Formula; Space group; Method; Remark; Net moment [μB per atom]
NiCo₃Zr₂; No. 166; r²SCAN; -; 0.55
Rh₅NiMg₂B₂; No. 127; r²SCAN; -; 0.15
TmOs3B2; P6/mmm; r²SCAN; 4f moments left out; 0.00
Ru₂SrBaO₆; No. 123; LAK; -; 0.42
Tl2C15F2; P1; r²SCAN+rVV10; -; 0.00
InCuTl₄Te₄; No. 23; r²SCAN+rVV10; -; 0.00
monoclinic sodium nickel oxide; -; r²SCAN+U+rVV10; -; 0.00
SnGaKO₄; No. 11; r²SCAN; -; 0.00